Calculated properties

[HSE06 with spin-orbit coupling] PbHg2S3 (C2): excess of the least direct gap over the band gap with spin-orbit coupling in HSE06 = 0.50 eV, valley splitting of the valence edge in HSE06 = 17 meV